Simulation summary

Calculations on C9H13NO4 in Cc with r²SCAN+rVV10 yield a mean Bader charge on carbon atoms of 0.32 e, a mean Bader charge on hydrogen atoms of 0.25 e, a mean Bader charge on oxygen atoms of -1.26 e and a mean Bader charge on nitrogen atoms of -1.17 e.

With r²SCAN+rVV10, we obtain for AlBa₃S₄Br in Pnma, orthorhombic a mean Bader charge on barium atoms of 1.51 e, a mean Bader charge on aluminum atoms of 2.35 e, a mean Bader charge on sulfur atoms of -1.52 e and a mean Bader charge on bromine atoms of -0.80 e.